Computed values

- WAlB (space group Cmcm), holes: HSE06 + SOC Seebeck coefficient S at T = 900 K and doping concentration 1e+18 cm⁻³ -26 μV/K, Seebeck coefficient S at T = 900 K and doping concentration 1e+19 cm⁻³ -26 μV/K, Seebeck coefficient S at T = 900 K and doping concentration 1e+20 cm⁻³ -25 μV/K, Seebeck coefficient S at T = 900 K and doping concentration 1e+21 cm⁻³ -13 μV/K
- WMoS4 (space group #187), n-type carriers: r2SCAN + SOC (remark: The undoped crystal's own electrons and holes change the coefficient by 10 μV/K or more up to 10¹⁸ per cm³ at 900 K, and the second set's often at heavier doping and lower temperature too. Those values hang on the gap, and on giving electrons and holes the same relaxation time. r2SCAN usually makes a gap too narrow. HSE06 gives these bands a gap of 1.34 eV) Seebeck coefficient S at T = 300 K and doping concentration 1e+18 cm⁻³ -584 μV/K, Seebeck coefficient S at T = 300 K and doping concentration 1e+19 cm⁻³ -386 μV/K, Seebeck coefficient S at T = 300 K and doping concentration 1e+20 cm⁻³ -200 μV/K, Seebeck coefficient S at T = 300 K and doping concentration 1e+21 cm⁻³ -72 μV/K
- MgPd8Sb2 (space group #71), Sb-121 Moessbauer spectrometry: r²SCAN isomer shift (IS) at the Sb site relative to InSb 1.80 mm/s, Sb quadrupole interaction eQV_zz -1.40 mm/s, principal EFG component Vzz at the Sb site 3.20 ×10²¹ V/m², EFG asymmetry parameter η at the Sb site 0.90
- P0.7Y0.3O2.2/GaN stack: dielectric-dependent PBE0 (remark: a learned potential made the glass) calculated band gap of the dielectric 9.109 eV
- CsZn4P3 (space group #123): r2SCAN shifted to the HSE06 gap calculated offset of the absorption onset above the band gap 1.36 eV, optical absorption edge at 10 μm⁻¹ (direct transitions only) 3.14 eV, linear absorption coefficient (direct transitions, 589 nm) 0.58 per μm, ideal solar cell efficiency for a 0.5 μm thick absorber with direct absorption only 11.3 %
- WPt4 (space group #87): EAM (force field) lowest zone-center optical phonon frequency (negative if imaginary) 86.09 cm^-1
- Mg2MnGa3 (space group #63): r²SCAN G 41.5 GPa, Young's modulus of elasticity 102 GPa, Poisson's ratio 0.23, mass per unit volume 5.11 g/cm3, bulk modulus (K) 62.9 GPa, universal elastic anisotropy index 0.24
- WCu5 (space group #189): PET-OMat-S (machine-learned potential) stiffness matrix element C44 42.29 GPa, ν_VRH 0.349, vL (polycrystal) 4.571 km/s, transverse sound velocity vt of the polycrystalline aggregate 2.202 km/s, Debye temperature derived from elastic moduli 316.6 K
- MnPd9Au2 (space group #123), silver-for-gold substitution, on 1 of 4 sublattice sites: r²SCAN DOS within ~0.4 eV of EF 0.902 states/eV per atom, electron spin polarization in an energy window around EF -9.57 %, largest on-site spin moment 4.266 μ_B
- MgMnGe (space group #62): r²SCAN heat of formation -0.27 eV/atom
- Sc2Si9B36C (20-1) surface (space group #8), outermost layer a half layer of Sc, subsurface Si: r²SCAN work function Φ 4.37 eV
- ScIn2AlN4 (space group #38): LDA effective mass of electrons 0.20 mₑ
- La2PtTe (space group #160): r2SCAN+rVV10 reflectance (λ = 450 nm) 34 %, reflectance (λ = 550 nm) 26 %, reflectance (λ = 633 nm) 19 %, reflectance (λ = 650 nm) 21 %
- Zn2CdAl2Se6 (space group P1): HSE (remark: doubtful: it includes the strain energy of another functional's geometry) alloy formation enthalpy from the R3 parent compounds Zn3Al2Se6 and Cd3Al2Se6 1.253 meV/atom
- Na3NpV2Se6 (space group #12): r²SCAN principal EFG component Vzz at the V site 2.24 ×10²¹ V/m², EFG asymmetry parameter η at the V site 0.45, magnitude of the V quadrupole coupling constant 2.81 MHz, frequency of the uppermost V NQR line 0.590 MHz
- WMo2Si2C5 (space group #156): LDA DOS within ~0.2 eV of EF 0.530 states/eV per atom
- GaAlSb2 (space group P-4m2), holes: HSE06 + SOC peak thermoelectric power factor per relaxation time at 300 K 4.8 ×10¹⁰ W/(m K² s), peak thermoelectric power factor per relaxation time at 600 K 16 ×10¹⁰ W/(m K² s), peak thermoelectric power factor per relaxation time at 900 K 35 ×10¹⁰ W/(m K² s)
- RbBiBr4 (space group #15): r2SCAN shifted to the HSE06 gap + SOC optical absorption edge at 1 μm⁻¹ (direct transitions only) 3.05 eV, calculated offset of the absorption onset above the band gap 0.06 eV, optical absorption edge at 10 μm⁻¹ (direct transitions only) 3.07 eV, linear absorption coefficient (direct transitions, 589 nm) 0.00 per μm, ideal solar cell efficiency for a 0.5 μm thick absorber with direct absorption only 4.0 %
- ScTaPt2 (space group #38): r²SCAN imaginary part of the interband dielectric function at 3 eV 13, imaginary part of the interband dielectric function at 5 eV 13
- Mg6PtAu5 (space group #71): r²SCAN calculated energy gap including spin-orbit interaction 0.00 eV
- Cu3Au-type PdCu3: N12-SX calculated bandgap 0.00 eV [experimental value: PdCu3 (Fm-3m): band gap = 0 eV (a metal, no gap)]
- Sm2PdO4 (space group Cmce): r²SCAN heat of formation -2.85 eV/atom
- TlZnAsO4 (space group #4): r²SCAN conduction-band Fröhlich electron–phonon coupling constant 4.19, electron polaron binding energy 134 meV, electron polaron effective mass 2.3 mₑ, average LO phonon energy 30 meV
- glassy Zr2Al2O7, bromine at an interstitial site, mean value for the sites sampled: HSE (remark: this method missed its lab check; a learned potential made the glass; often inside a band) vertical transition level (0 → +1) relative to the valence band maximum 0.07 eV, vertical charge transition level below the CBM, charge 0 to +1 5.20 eV